DFT results

Compound & Space group & Theory & Result \\
\hline
Ca-Pd-Au compound Ca$_{2}$Pd$_{2}$Au & C2/c, No. 15 & r²SCAN & Fermi-level DOS projected onto Ca 3d orbitals (per eV per Ca atom) 0.19; Fermi-level DOS projected onto Pd 4d orbitals (per eV per Pd atom) 0.094; Fermi-level DOS projected onto Au 5d orbitals (per eV per Au atom) 0.052 \\
Sc4SnN3 & P63/mmc & r²SCAN & Fermi-level DOS projected onto Sc 3d orbitals (per eV per Sc atom) 0.27; Fermi-level DOS projected onto Sn 5s orbitals (per eV per Sn atom) 0.017; Fermi-level DOS projected onto Sn 5p orbitals (per eV per Sn atom) 0.15; Fermi-level DOS projected onto N 2p orbitals (per eV per N atom) 0.017 \\
Tm2FeC4 & Ibam & r²SCAN & Fermi-level DOS projected onto Tm 5d orbitals (per eV per Tm atom) 0.019; Fermi-level DOS projected onto Fe 3d orbitals (per eV per Fe atom) 0.051; Fermi-level DOS projected onto C 2p orbitals (per eV per C atom) 0.011 \\
CaGe (calcium germanide) & Cmcm, No. 63 & r²SCAN & Fermi-level DOS projected onto Ca 3d orbitals (per eV per Ca atom) 0.39; Fermi-level DOS projected onto Ge 4s orbitals (per eV per Ge atom) 0.029; Fermi-level DOS projected onto Ge 4p orbitals (per eV per Ge atom) 0.28 \\